Calculated properties

Compound & Symmetry & Functional & V_zz at the Fe nucleus [×10²¹ V/m²] & Asymmetry parameter of the electric field gradient at Fe & V_zz at the Sn nucleus [×10²¹ V/m²] & Asymmetry parameter of the electric field gradient at Sn \\
\hline
Ti6FeSn2 & P-62m & r²SCAN & 8.95 & 0.04 & 19.2 & 0.01 \\